DFT-PBEsol gives Al1 Ca2 La2 Si3 [Imm2] a unit cell volume (16 atoms) of 397.0 Å³.
r2SCAN+U gives F6 Na2 U1 [Immm] a unit cell volume of 249.5 Å³ and a number of atoms in the cell of 18.
MACE-MPA-0 (machine-learned potential) predicts that In3 Ni2 [P-3m1] has a unit cell volume of 91.34 Å³, a number of atoms in the cell of 5 and a volume per atom of 18.27 Å³.
DFT-PBE predicts that V3AlO6 [R3] has a unit cell volume (hexagonal axes, 30 atoms) of 599.1 Å³.
DFT (LDA) predicts that PbTiO3 [R3m] has a unit cell volume (hexagonal axes, 15 atoms) of 179.2 Å³.
HSE12s predicts that A15 vanadium-gallium [Pm-3n] has a unit cell volume of 105.8 Å³, a number of atoms in the cell of 8 and a volume per atom of 13.23 Å³.
PET-OMAD-S (machine-learned potential) predicts that Ge1 Li1 P1 [R3m] has a unit cell volume (hexagonal axes, Z = 3) of 161.9 Å³.
EAM (force field) gives Co3 Cu4 Pt1 [P2/m] a unit cell volume of 93.45 Å³ and a number of formula units Z of 1.
DFT (LDA) predicts that Cs3 Te4 V1 [I-43m] has a unit cell volume of 669.8 Å³, a number of formula units Z of 2 and a volume per atom of 41.87 Å³.
PET-OMAD-S (machine-learned potential) predicts that MgSc2N [P63/mmc] has a unit cell volume (Z = 2) of 138.2 Å³ and a volume per atom of 17.28 Å³.
DFT-PBEsol gives Cd1 S2 Zn1 [R3m] a unit cell volume (hexagonal axes) of 524.6 Å³, a number of formula units Z of 6 and a volume per atom of 21.86 Å³.
PBE+D3(BJ) predicts that wurtzite magnesium selenide has a unit cell volume of 105.5 Å³ and a number of formula units Z of 2.
DFT-PBE gives Ca1 Mn1 O1 S1 [Pmmm] a unit cell volume (4 atoms) of 70.25 Å³.
r2SCAN+D3(BJ) gives Ag1 Br1 Cl1 [P2_1/m] a unit cell volume of 154.0 Å³, a number of atoms in the cell of 6 and a volume per atom of 25.66 Å³.
DFT (r2SCAN) predicts that KFeTe2 [C2/m] has a unit cell volume of 562.1 Å³, a number of atoms in the cell of 16 and a volume per atom of 35.13 Å³.
r2SCANh predicts that AgTaO3 [R-3c] has a unit cell volume (hexagonal axes, 30 atoms) of 361.8 Å³.